{"compound": "IrHf2", "space_group": "I4/mcm", "method": "DFT (PBEsol)", "unit cell volume (Z = 4) [Å³]": 232.4}
{"compound": "Pd5Ru", "space_group": "P-62m", "method": "DFT (PBEsol)", "remark": "doubtful: two programs disagree under PBEsol", "unit cell volume [Å³]": 86.18, "number of atoms in the cell": 6}
{"compound": "Zr2Zn3Ga", "space_group": "Pmm2", "method": "MACE-MPA-0 (machine-learned potential)", "volume of the unit cell [Å³]": 104.5, "number of atoms in the cell": 6}
{"compound": "ZrCuGa", "space_group": "P63/mmc", "method": "HSE06 hybrid DFT", "unit cell volume [Å³]": 99.94, "number of atoms in the cell": 6}
{"compound": "GeSc2Te4", "space_group": "I-4m2", "method": "DFT (PBE)", "volume of the conventional unit cell [Å³]": 409.3, "number of formula units Z": 2}
{"compound": "La3Si3Sb", "space_group": "Cmcm", "method": "r2SCAN meta-GGA", "unit-cell volume [Å³]": 729.4, "number of atoms in the cell": 28}
{"compound": "Bi2Cu2O7", "space_group": "C2/m", "method": "DFT (PBEsol)", "unit cell volume [Å³]": 321.3, "number of atoms in the cell": 22, "volume per atom [Å³]": 14.61}
{"compound": "Y3BC3", "space_group": "Cmcm", "method": "r2SCAN meta-GGA", "volume of the unit cell (Z = 4) [Å³]": 424.5}